Within MACE-MPA-0 (machine-learned potential), Mn$_{2}$Ni$_{3}$Au$_{3}$ [Pmmm, orthorhombic] is found to have a unit cell volume of 115.2 Å³, a number of formula units Z of 1 and a volume per atom of 14.40 Å³.
Ag5Au2SnSb [Imm2] was studied in DFT-PBEsol, where its unit cell volume equals 344.8 Å³, its number of formula units Z equals 2 and its volume per atom equals 19.16 Å³.
Within DFT-r2SCAN, K$_{6}$H$_{2}$ClF$_{3}$ [Cm, monoclinic] is found to have a unit cell volume (24 atoms) of 525.9 Å³.
Within r2SCAN+U, SrFe(PO$_{4}$)$_{2}$ [P$\bar{1}$, triclinic] is found to have a unit cell volume (Z = 2) of 312.5 Å³.
Ru$_{3}$Al$_{2}$ [I4/mmm, tetragonal] was studied in DFT-r2SCAN, where its unit cell volume equals 133.3 Å³ and its number of formula units Z equals 2.
ZrNb2B6 [R-3m] was studied in PET-OMAD-S (machine-learned potential), where its unit cell volume (hexagonal axes, Z = 3) equals 253.4 Å³.
Within DFT-PBE, Ti$_{5}$NiAs$_{2}$ [I4/mcm, tetragonal] is found to have a unit cell volume (32 atoms) of 491.5 Å³.
Pt$_{5}$Al [P$\bar{6}$2m, hexagonal] was studied in r2SCAN+D3(BJ), where its unit cell volume equals 88.93 Å³ and its number of formula units Z equals 1.
Cd$_{4}$HgSSe$_{4}$ [R3m, rhombohedral] was studied in PET-OMat-S (machine-learned potential), where its unit cell volume (hexagonal axes) equals 879.1 Å³, its number of formula units Z equals 3 and its volume per atom equals 29.30 Å³.
Within r2SCAN+D3(BJ)-ATM, CsCl-type ScZn is found to have a unit cell volume of 36.43 Å³ and a number of formula units Z of 1.
B2 ruthenium aluminide was studied in DFT-r2SCAN, where its unit cell volume (Z = 1) equals 26.54 Å³.
Within DFT-PBEsol, KMgAgTe$_{2}$ [I$\bar{4}$m2, tetragonal] is found to have a unit cell volume of 297.7 Å³ and a number of formula units Z of 2.